Simulation summary

Within AMSET without the carriers' screening of phonons (r²SCAN's bands fitted to HSE06's, with spin-orbit coupling), Cd4 Mg1 Te5 (space group #119) is found to have a mobility of electrons at 600 K by AMSET of 169 cm²/(V s), a peak power factor with electrons at 600 K by AMSET of 4.2 μW/(cm K²), a Seebeck coefficient with 10¹⁹ electrons per cm³ at 600 K by AMSET of -145 μV/K, a peak figure of merit with electrons at 600 K for an assumed lattice of 0.21, a mobility of electrons at 600 K by AMSET along the second-best axis of 175 cm²/(V s) and a rate at which polar phonons scatter electrons in the pure crystal at 600 K of 72.7 per ps. 1T-SnSe2 (space group P-3m1) (temperature: 600, bands: hse06, carriers: electrons, doping: 19) was studied in AMSET without the carriers' screening of phonons (r²SCAN's bands fitted to HSE06's, with spin-orbit coupling), where its mobility of electrons at 600 K by AMSET equals 50 cm²/(V s), its mobility of electrons at 600 K by AMSET along the second-best axis equals 53 cm²/(V s), its share of polar phonons in the pure crystal's scattering of electrons at 600 K equals 91 %, its rate at which polar phonons scatter electrons in the pure crystal at 600 K equals 104.0 per ps, its mobility with 10¹⁹ electrons per cm³ at 600 K by AMSET equals 44 cm²/(V s) and its conductivity with 10¹⁹ electrons per cm³ at 600 K by AMSET equals 71 S/cm.